Calculated properties

We ran r2SCAN+Gutzwiller on Co9Ta2Ti [P-3m1] and found that its m*/m_band (Gutzwiller approximation) is 1.19 and its RMS local magnetic moment along one axis on the most magnetic site (Gutzwiller approximation) is 1.47 μB.
We ran r2SCAN+rVV10 and r2SCAN on AlInSb2 [R3m] and found that its wavenumber of the most intense infrared band is 295 cm-1, its intensity of the strongest infrared line is 333 km/mol, its total integrated IR intensity is 708 km/mol and its highest polar longitudinal optical phonon frequency is 323 cm-1.
When PtRuHfMg [F-43m] is calculated with HSE06, the formation enthalpy is -0.92 eV per atom.
When germanium diphosphide [Pa-3] (P = 8 GPa) is calculated with r2SCAN, the N(E) within ~0.4 eV of EF is 0.183 states/eV per atom.
When Hf2KSbS6 [P-31m] is calculated with r2SCAN+rVV10, the bulk modulus is 29 GPa.
We ran r2SCAN+rVV10 on LaMg2Sb2 [P-3m1] and found that its cell volume per atom is 28.8 Å3/atom.
When ScCoNiP2 [I-4m2] is calculated with r2SCAN+SOC, the μ_orb of Ni (spins ∥ a) is 0.007 μB.
We ran r2SCAN on Ga3RhYGe [I4mm] and found that its number of electrons in occupied 4d states per Y atom is 2.2, its normalized first moment of the occupied Y 4d projected density of states about EF is -2.95 eV, its number of electrons in occupied 4d states per Rh atom is 8.4, its normalized first moment of the occupied Rh 4d projected density of states about EF is -3.17 eV, its number of electrons in occupied 4s states per Ga atom is 1.1 and its normalized first moment of the occupied Ga 4s projected density of states about EF is -6.78 eV.
When Rb3Tl3SrBr8 [R-3m] is calculated with HSE06, the computed smallest direct band-gap energy Eg,dir is 4.61 eV, the bandgap calculated with spin–orbit coupling (SOC) is 4.21 eV and the computed min. direct gap (incl. SOC) is 4.36 eV.
When the Fe7Mn6 (10-11) surface [R-3m] is calculated with r2SCAN, the surface energy σ is 2.15 J/m².
When lead incorporated on the bismuth sublattice (PbBi) in Cr2BiAgO8 [I-4] (μi fixed by the host's decomposition phases) is calculated with r2SCAN with HSE06 band edges (remark: By its imaginary polar vibration the perfect crystal would distort at 0 K, and these numbers are for the undistorted form), the formation energy (EF = Eg/2) is 0.69 eV.
We ran r2SCAN on Al4InZn3La2 [P-4m2] and found that its real permittivity ε′ at 633 nm is 1.8 and its dielectric loss factor ε″ at 633 nm wavelength is 29.